Computed values

LDA predicts that Sr₄PbS₅ (space group No. 139) has a volume of the conventional unit cell (Z = 2) of 515.6 Å³. PBEsol gives L12 La₃In a unit-cell volume of 122.3 Å³ and a number of atoms in the cell of 4. PBE gives H2NiSO5 (space group C2/c) a volume of the conventional unit cell (36 atoms) of 354.6 Å³. r2SCAN+rVV10 predicts that LiSi₂N₃ (space group No. 36) has a conventional cell volume (Z = 4) of 231.4 Å³ and a volume per atom of 9.640 Å³. r2SCAN predicts that Sc2SSe2 (space group Immm) has a unit cell volume of 232.8 Å³ and a number of atoms in the cell of 10. LDA predicts that B2 FeSi has a unit cell volume of 19.89 Å³, a number of atoms in the cell of 2 and a volume per atom of 9.945 Å³. RPBE gives Pt2BC2 (space group I4/mmm) a unit cell volume of 108.5 Å³ and a number of formula units Z of 2. r2SCAN gives SrY₂F₈ (space group No. 123) a volume of the unit cell of 169.6 Å³ and a number of atoms in the cell of 11.